Task: estimate the r2SCAN meta-GGA result for K2TeF6 in P42/mnm.
Answer: m_e* (∥ ab) 4.2 m_e and electron effective mass m_e* along the c direction 37 m_e

Q: What does r2SCAN+rVV10 give for C22H30N12NiO8 in P-1?
A: The m_e* (23° from [11−1]) is 3.9 m_e, the m_e* (10° from [011]) is 7.5 m_e and the m_e* (22° from [1−10]) is 12 m_e.

Task: estimate the r2SCAN meta-GGA result for TiK3F8 in Cmcm.
Answer: electron effective mass m_e* along the c direction 28 m_e

Task: estimate the r2SCAN meta-GGA result for Sc4Rb2O7 in P-31m.
Answer: m_e* (∥ ab) 1.9 m_e and electron effective mass m_e* along the c direction 1.0 m_e

Q: What does r2SCAN+U give for Fe2MgPbO6 in R3?
A: The m_e* (∥ ab) is 0.36 m_e and the electron effective mass m_e* along the c direction is 0.67 m_e.

Task: estimate the r2SCAN meta-GGA result for TcYbSi2O7 in C2.
Answer: m_e*[010] 17 m_e and m_e* (19° from [101]) 22 m_e

Task: estimate the r2SCAN+U result for Ti3MnCaSr3O12 in Pma2.
Answer: electron effective mass along [100] 0.26 m_e, electron effective mass m_e* along the c direction 2.9 m_e and m_e*[010] 3.2 m_e

Task: estimate the r2SCAN meta-GGA result for Cu2Y2O5 in Pna21.
Answer: m_e*[010] 5.3 m_e and electron effective mass along [100] 9.0 m_e

Task: estimate the r2SCAN+rVV10 result for C6H4Cl2N2NiO in P2/c.
Answer: electron effective mass along [100] 1.9 m_e, m_e*[010] 4.0 m_e and effective electron mass along c* 4.8 m_e

Q: What does r2SCAN meta-GGA give for LaCaNaF6 in P3?
A: The electron effective mass m_e* along the c direction is 12 m_e.

Q: What does r2SCAN meta-GGA give for Na3CO3F in R-3c?
A: The m_e* (∥ ab) is 0.61 m_e and the electron effective mass m_e* along the c direction is 0.58 m_e.

Task: estimate the r2SCAN+rVV10 result for C14H20N2O3S in P-1.
Answer: m_e* (10° from [110]) 18 m_e and m_e* (12° from [1−1−1]) 33 m_e